Computed values

Task: estimate the r2SCAN meta-GGA result for La5Ni5Zn2 in C2/m.
Answer: field gradient Vzz (Zn) 8.18 ×10²¹ V/m², field gradient's asymmetry (Zn) 0.74, quadrupole coupling size (Zn) 24.1 MHz and highest NQR line (Zn) 6.66 MHz

Task: estimate the HSE06 hybrid DFT result for the (F(i) + H(i)) complex in monoclinic IGZO in P2/m, #10 (atomically ordered alloy) (remark: F_i can rearrange into a lower defect).
Answer: binding energy (positive if they attract) (Fermi level at mid-gap) 0.76 eV, binding energy (positive if they attract) (Fermi level at the conduction band's bottom) 0.76 eV and binding energy (positive if they attract) (between neutral defects) 2.84 eV